Simulation summary

## LiAg₂NpS₄ (space group P2/m)
DFT (r2SCAN) results
energy above the convex hull: 77 meV atom⁻¹
cohesive energy of the solid: 3.91 eV atom⁻¹
DOS at EF: 0.06 per eV per atom
bare electronic specific heat coefficient γ: 1.12 mJ/(mol K²)
crystal density: 6.21 g/cm³
spin-orbit-corrected formation energy per atom: -0.978 eV atom⁻¹

## CsKAgBr₄ (space group Cmcm)
r2SCAN+rVV10 results
energy above the convex hull: 61 meV atom⁻¹
cohesive energy of the solid: 2.83 eV atom⁻¹
DOS at EF: 0.40 per eV per atom
bare electronic specific heat coefficient γ: 6.65 mJ/(mol K²)
crystal density: 4.13 g/cm³

## Ce3PuO7 (space group Cmcm)
r2SCAN+U results
energy above the convex hull: 32 meV atom⁻¹
DOS at EF: 1.08 per eV per atom
bare electronic specific heat coefficient γ: 27.9 mJ/(mol K²)
crystal density: 7.63 g/cm³
density of states at the Fermi level with spin-orbit coupling: 1.09 per eV per atom

## YbPd₂Si (space group Pnma)
DFT (r2SCAN) results
energy above the convex hull: 0.0 meV atom⁻¹
cohesive energy of the solid: 4.65 eV atom⁻¹
DOS at EF: 1.39 per eV per atom
bare electronic specific heat coefficient γ: 13.12 mJ/(mol K²)
crystal density: 9.90 g/cm³
spin-orbit-corrected formation energy per atom: -0.939 eV atom⁻¹

## NaV₃Cl₈ (space group R-3m)
r2SCAN+U+rVV10 results
energy above the convex hull: 17 meV atom⁻¹
DOS at EF: 0.24 per eV per atom
bare electronic specific heat coefficient γ: 6.8 mJ/(mol K²)
crystal density: 2.85 g/cm³

## Mn₄GeC₂As (space group P-6m2)
DFT (r2SCAN) results
energy above the convex hull: 173 meV atom⁻¹
cohesive energy of the solid: 4.40 eV atom⁻¹
DOS at EF: 0.34 per eV per atom
bare electronic specific heat coefficient γ: 6.40 mJ/(mol K²)
crystal density: 7.10 g/cm³

## CaY₂Se₃ (space group Immm)
DFT (r2SCAN) results
energy above the convex hull: 18 meV atom⁻¹
cohesive energy of the solid: 5.08 eV atom⁻¹
DOS at EF: 0.38 per eV per atom
bare electronic specific heat coefficient γ: 5.40 mJ/(mol K²)
crystal density: 5.16 g/cm³

## Sc₅NbGa₆ (space group C2/m)
DFT (r2SCAN) results
energy above the convex hull: 84 meV atom⁻¹
cohesive energy of the solid: 4.20 eV atom⁻¹
DOS at EF: 0.56 per eV per atom
bare electronic specific heat coefficient γ: 15.8 mJ/(mol K²)
crystal density: 5.63 g/cm³